Calculated properties

| Compound | Symmetry | System | Method | Remark | Result |
|---|---|---|---|---|---|
| CaF2(111)/Mg2Si(111) stack | - | - | r²SCAN+rVV10 | - | work of separation 0.50 J/m²; shortest distance across 2.04 Å; interface dipole -0.88 eV |
| Sb4O5F2 | P2_1/c | - | r²SCAN+rVV10 | has imaginary modes | most imaginary phonon frequency -96 cm-1; highest phonon frequency 919 cm-1; highest longitudinal phonon frequency at gamma 919 cm-1 |
| Ta2Ti2Mo5 | Fmm2 | - | r²SCAN | - | density of states within about 0.4 eV of the Fermi level 0.924 states/eV per atom; energy of mixing from Ti4Mo5 and Ta4Mo5 in the Fmmm structure 5.253 meV/atom |
| ordered MoSe1.5S0.5 | P-6m2 | holes | r²SCAN + SOC | The undoped crystal's own electrons and holes change the coefficient by 10 μV/K or more up to 10¹⁹ per cm³ at 600 K and up to 10¹⁹ at 900 K, and the second set's often at heavier doping and lower temperature too. Those values, of which some even have their sign reversed, hang on the gap, and on giving electrons and holes the same relaxation time. r2SCAN usually makes a gap too narrow | Seebeck coefficient at 900 K (doping 1e+19 per cm³) 157 μV/K; Seebeck coefficient at 900 K (doping 1e+20 per cm³) 272 μV/K; Seebeck coefficient at 900 K (doping 1e+21 per cm³) 128 μV/K |
| corundum aluminium oxide | - | Ni(i) migration, q = 0 | RPA+ on HSE06's orbitals | this method missed its lab check | migration barrier (in all three dimensions) 1.63 eV |
| NaBa2Al2H11 | I4/mmm | - | r²SCAN | - | distance to the next valence band 0.82 eV |
| Cs2Ba3Cu2Sb2S10 | C2/m | - | r²SCAN and r²SCAN+rVV10 | - | highest polar longitudinal frequency 421 cm-1 |
| Pu2Ir3Rh3B4 | P6/mmm | 2 + 2 superlattice | PBEsol+SOC | doubtful: differences from other cells or methods may come from unequal k-meshes, smearings or other settings | magnetic moment 0.80 μB/atom |
| Rb3UNp3S8 | R-3m | - | r²SCAN+rVV10 | - | electrons per atom (filled shells, Np 5f) 4.2; band centre from the valence band top (filled shells, Np 5f) -0.79 eV; electrons per atom (filled shells, S 3p) 4.7; band centre from the valence band top (filled shells, S 3p) -3.28 eV |
| scheelite-type silver pertechnetate | - | negative charge carriers (e⁻) | HSE06 + SOC | - | Seebeck coefficient at 600 K (doping 1e+18 per cm³) -672 μV/K; Seebeck coefficient at 600 K (doping 1e+19 per cm³) -474 μV/K; Seebeck coefficient at 600 K (doping 1e+20 per cm³) -278 μV/K; Seebeck coefficient at 600 K (doping 1e+21 per cm³) -99 μV/K |
| PdS(110)/TiO2(110) [P4_2/mnm] | - | - | r²SCAN+rVV10 with HSE06 band edges | - | valence offset (film less substrate) 2.10 eV; conduction offset (film less substrate) -0.394 eV |
| HfZr2Au4Sn4 | I-42m | - | r²SCAN | - | hole mass (in the ab plane) 0.36 m_e |
| cubic Laves phase YbFe2 | Fd-3m | - | r²SCAN | - | largest spin moment within a sphere 2.70 μB; best other order less best altermagnet -198 meV per magnetic atom |
| CaAgBi | Pnma | - | r²SCAN+rVV10 | - | field gradient Vzz (Bi) 38.7 ×10²¹ V/m²; field gradient's asymmetry (Bi) 0.45; quadrupole coupling size (Bi) 395 MHz; highest NQR line (Bi) 64.8 MHz |
| Ni2IrPd | Pmmm | - | r²SCAN | - | volume 12.7 Å³/atom |
| TiMnIrGe | F-43m | at 300 K | r²SCAN | - | cubic forces at classical thermal displacements percent of harmonic 12; four phonon percent of heat carrying phonons scattering 4; tunnelling percent of conductivity 0.00 |